{"compound": "4H-AlN", "space_group": "P63mc", "system": "N vacancy, site 2a at 0 0 0.31", "method": "r²SCAN with HSE06 band edges", "emission linewidth at 300 K for hole capture by the 0 charge state [eV]": 0.62}
{"compound": "cubic perovskite strontium metasilicate", "system": "P_{Si} center", "method": "r²SCAN with HSE06 band edges", "emission linewidth at 300 K for hole capture by the -1 charge state [eV]": 0.89}
{"compound": "InAlAs2", "space_group": "R3m", "system": "As_{Al} center", "method": "r²SCAN+rVV10 with HSE06 band edges", "spectral width of the emission at T = 300 K (e⁻ capture, initial q = +1) [eV]": 0.24}
{"compound": "AlV3O9", "space_group": "C2/c", "system": "H_{i} center", "method": "r²SCAN with HSE06 band edges", "emission linewidth at 300 K for hole capture by the 0 charge state [eV]": 0.67}
{"compound": "SbO2F", "space_group": "Cc", "system": "V_{O} center, Wyckoff position 4a (0.07, 0.08, 0.75)", "method": "r²SCAN with HSE06 band edges", "remark": "further charges may be stable", "emission linewidth at 300 K for hole capture by the 0 charge state [eV]": 0.61}
{"compound": "defect zinc blende Si3P4", "system": "Nb_{Si} center", "method": "r²SCAN with HSE06 band edges", "spectral width of the emission at T = 300 K (e⁻ capture, initial q = +1) [eV]": 0.36}
{"compound": "ceria (CeO2)", "system": "Co_{i} center", "method": "hybrid DFT (HSE06)", "remark": "further charges may be stable", "spectral width of the emission at T = 300 K (e⁻ capture, initial q = +3) [eV]": 0.68}
{"compound": "Ba2LaBiO6", "space_group": "C2/m", "system": "Sn_{Bi} center", "method": "r²SCAN with HSE06 band edges", "spectral width of the emission at T = 300 K (e⁻ capture, initial q = 0) [eV]": 0.64}
{"compound": "MgTi2O2(PO4)2", "space_group": "P21/c", "system": "V_{O} center, Wyckoff position 4e at (0.23, 0.16, 1.0)", "method": "r²SCAN with HSE06 band edges", "remark": "further charges may be stable", "emission linewidth at 300 K for hole capture by the +1 charge state [eV]": 0.71}
{"compound": "Pb2ZrTiO6", "space_group": "R3m", "system": "interstitial Ni", "method": "hybrid DFT (HSE06)", "remark": "further charges may be stable", "emission linewidth at 300 K for hole capture by the +1 charge state [eV]": 0.71}
{"compound": "In6WO12", "space_group": "R-3", "system": "O vacancy, site 18f at 0.02 0.18 0.88", "method": "DD-RSH-CAM", "remark": "further charges may be stable", "emission linewidth at 300 K for hole capture by the +1 charge state [eV]": 0.75}
{"compound": "B4 magnesium selenide", "system": "As_{Se} center", "method": "r²SCAN+rVV10 with HSE06 band edges", "spectral width of the emission at T = 300 K (e⁻ capture, initial q = 0) [eV]": 0.42}
{"compound": "Zn3In2Se6", "space_group": "R3", "system": "N_{Se} center, Wyckoff position 3a (0, 0, 0.3)", "method": "r²SCAN+rVV10 with HSE06 band edges", "remark": "further charges may be stable", "spectral width of the emission at T = 300 K (e⁻ capture, initial q = 0) [eV]": 0.35}